Within r2SCAN, Zn2Ni3ScO8 [R-3m] is found to have a magnetic moment per formula unit of 3.00 μB.
Within r2SCAN, SrThTa2O8 [C2] is found to have a magnetic moment per formula unit of 0.00 μB.